Calculated properties

At the r2SCAN shifted to the HSE06 gap level, BaCmF5 (space group C2/c) shows an onset of direct absorption at 1 per μm of 7.40 eV, a calculated onset above band gap of 0.16 eV, an onset of direct absorption at 10 per μm of 8.70 eV, a direct absorption at 589 nm of 0.00 per μm and an efficiency of an ideal solar cell 0.5 μm thick by direct absorption of 0.0 %. At the r2SCAN shifted to the HSE06 gap level, zinc sulphide (space group P3m1) shows an onset of direct absorption at 1 per μm of 3.41 eV, a calculated onset above band gap of 0.02 eV, an onset of direct absorption at 10 per μm of 4.56 eV, a direct absorption at 589 nm of 0.00 per μm and an efficiency of an ideal solar cell 0.5 μm thick by direct absorption of 1.6 %.